Ni5PtFe2 (Pmm2, orthorhombic); PBEsol; volume of the conventional unit cell (16 atoms): 180.5 Å³